Simulation summary

Compound & Space group & System & Theory & Cleavage energy Ecl [J/m2] \\
\hline
Janus SnSSe & P3m1 & sheet, 2 layers & PBE+D3(BJ) & 0.36 \\